According to PET-MAD-S 1.6 (machine-learned potential), WTeMo2O12 (Imm2) has a volume of the conventional unit cell of 437.9 Å³ and a number of formula units Z of 2. At the GFN1-xTB (tight binding) level, RuPt7 (Fm-3m) shows a volume of the conventional unit cell (Z = 4) of 545.2 Å³. At the PET-MAD-S 1.6 (machine-learned potential) level, SiGe (Cm) shows a volume of the conventional unit cell (12 atoms) of 256.8 Å³. At the DFT (LDA) level, Sc2Ni6B (Fm-3m) shows a volume of the conventional unit cell (36 atoms) of 404.1 Å³. According to DFT-PBEsol, Cd4SnSe5 (Imm2) has a volume of the conventional unit cell (20 atoms) of 594.3 Å³. According to MACE-MPA-0 (machine-learned potential), CoB (P63/mmc) has a volume of the conventional unit cell (4 atoms) of 32.62 Å³. According to SevenNet-0+D3(BJ) (machine-learned potential), Ti3Br2Cl4 (P3m1) has a volume of the conventional unit cell of 188.7 Å³ and a number of atoms in the cell of 9. At the PET-MAD-S 1.6 (machine-learned potential) level, LiAg (P4/mmm) shows a volume of the conventional unit cell (Z = 1) of 31.21 Å³ and a volume per atom of 15.60 Å³. At the DFT-r2SCAN level, PbTiSe2 (R-3m) shows a volume of the conventional unit cell (hexagonal axes) of 302.4 Å³ and a number of atoms in the cell of 12. At the DFT-r2SCAN level, Ba2Pt2InSnGe4 (P4mm) shows a volume of the conventional unit cell of 234.9 Å³ and a number of formula units Z of 1. According to DFT-PBE, HfSiC2 (P3m1) has a volume of the conventional unit cell of 106.2 Å³ and a number of formula units Z of 2. At the PET-OMat-S (machine-learned potential) level, InAl4P5 (R3m) shows a volume of the conventional unit cell (hexagonal axes) of 656.9 Å³ and a number of formula units Z of 3. According to r2SCAN+rVV10, RhNbF8 (P-1) has a volume of the conventional unit cell of 247.4 Å³ and a number of formula units Z of 2. According to DFT-r2SCAN, Co2Ni (Immm) has a volume of the conventional unit cell of 63.84 Å³, a number of formula units Z of 2 and a volume per atom of 10.64 Å³. According to DFT-r2SCAN, HgPbZn2Te4 (C2/m) has a volume of the conventional unit cell (Z = 2) of 436.2 Å³. According to r2SCAN+U, ScMoF6 (Fm-3m) has a volume of the conventional unit cell (32 atoms) of 539.2 Å³.